Computed values

Q: What does r2SCAN+U+rVV10 give for MnCa2SrBr8 [P2/m, No. 10]?
A: The Neel temperature is 0.93 K, the mean-field ordering temperature is 1.4 K, the Curie–Weiss temperature is -1.6 K and the spin-wave bandwidth is 0.16 meV.

Q: What does r2SCAN+rVV10 give for TiNiK2S4 [C2/c, No. 15]?
A: The Neel temperature is 12 K, the mean-field ordering temperature is 28 K and the Curie–Weiss temperature is -25 K.

Q: What does r2SCAN give for TiCoIrGa [F-43m]?
A: The Neel temperature is 455 K, the mean-field ordering temperature is 601 K, the spin-wave bandwidth is 513 meV and the largest spin-wave velocity is 76 km s⁻¹.

Task: estimate the r2SCAN+U result for Ti2MgSi4O12 [P1, No. 1].
Answer: Neel temperature 3.4 K, mean-field ordering temperature 37 K, Curie–Weiss temperature -27 K, spin-wave bandwidth 14 meV, largest spin-wave velocity 4.8 km s⁻¹ and minimum spin-wave velocity 0.83 km s⁻¹

Task: estimate the r2SCAN result for CuLu2O4 [I4/mmm, No. 139].
Answer: Neel temperature 196 K, mean-field ordering temperature 413 K, Curie–Weiss temperature -333 K, spin-wave bandwidth 577 meV and largest spin-wave velocity 170 km s⁻¹

Q: What does r2SCAN+U give for Ga3FeLa4O12 [P-1, No. 2]?
A: The Neel temperature is 19 K, the mean-field ordering temperature is 46 K, the Curie–Weiss temperature is -46 K, the spin-wave bandwidth is 4.7 meV and the largest spin-wave velocity is 3.1 km s⁻¹.

Task: estimate the r2SCAN result for AlNiV2 [P4/mmm, No. 123] (remark: The state that began with all its spins parallel has lost its moments, and lies 40 meV per spin above this order in r2SCAN, which is far less than parallel spins do in the model. So its spins don't follow the model, and none of these values can be relied on).
Answer: Neel temperature 226 K, mean-field ordering temperature 508 K, Curie–Weiss temperature -454 K and spin-wave bandwidth 202 meV

Task: estimate the r2SCAN result for Ir2HgO6 [C2/m, No. 12].
Answer: Neel temperature 305 K, mean-field ordering temperature 545 K, Curie–Weiss temperature 111 K, spin-wave bandwidth 352 meV, largest spin-wave velocity 52 km s⁻¹ and minimum spin-wave velocity 16 km s⁻¹